Computed values

Q: What does r²SCAN give for NaYO2 in C2/c?
A: The cell volume V (Z = 8) is 433.9 Å³ and the volume per atom is 13.56 Å³.

Q: What does GGA-PBEsol give for KLaHf2O6 in Pmm2, orthorhombic?
A: The cell volume V is 136.4 Å³ and the number of formula units Z is 1.

Task: estimate the GGA-PBEsol result for NaLaZn2Cd2P4 in Pm, monoclinic.
Answer: cell volume V (Z = 1) 208.4 Å³

Task: estimate the PW91 result for Cd3Y2Al3 in P-6m2.
Answer: cell volume V 198.1 Å³ and number of formula units Z 1

Task: estimate the GGA-PBEsol result for In2AlP2As in Cm.
Answer: cell volume V 587.1 Å³ and number of formula units Z 4

Task: estimate the r²SCAN result for TiIr2 in Cmmm, orthorhombic.
Answer: cell volume V (Z = 4) 174.1 Å³

Q: What does SevenNet-0 (machine-learned potential) give for PSbO4 in Cmmm?
A: The cell volume V (Z = 2) is 132.7 Å³.

Q: What does PET-OMat-S (machine-learned potential) give for Pb2ZrTiO6 (PZT 50/50) in P4mm, tetragonal?
A: The cell volume V (10 atoms) is 142.7 Å³.

Q: What does r²SCAN give for Na4Be3O5 in C2/c, monoclinic?
A: The cell volume V is 535.2 Å³, the number of atoms in the cell is 48 and the volume per atom is 11.15 Å³.

Task: estimate the r²SCAN result for BaVS3 (barium vanadium sulfide) in F222, orthorhombic.
Answer: cell volume V 1880 Å³ and number of formula units Z 16

Q: What does r2SCAN+rVV10 give for YMoSbO7 in P63mc?
A: The cell volume V is 321.0 Å³ and the number of atoms in the cell is 20.

Q: What does r²SCAN give for La3Fe2Ru4 in P-1, triclinic?
A: The cell volume V is 334.8 Å³ and the number of formula units Z is 2.

Q: What does r²SCAN give for Mn3AlB in Pm-3m, cubic?
A: The cell volume V is 65.25 Å³ and the number of formula units Z is 1.

Q: What does r²SCAN give for CrAs2 in Pnnm (remark: not the ground state)?
A: The cell volume V (6 atoms) is 110.2 Å³.

Q: What does MACE-MPA-0 (machine-learned potential) give for Ba4Cu8Te5Se3 in Pm, monoclinic?
A: The cell volume V is 501.4 Å³, the number of formula units Z is 1 and the volume per atom is 25.07 Å³.

Q: What does r2SCAN+D3(BJ) give for K2AcLaS4 in P2/m?
A: The cell volume V (8 atoms) is 236.9 Å³.